DFT results

r2SCAN predicts that zinc-blende gallium monoarsenide (temperature: 900) has a lattice thermal conductivity along c at 900 K by the Boltzmann equation in r2SCAN of 11.80 W/(m K).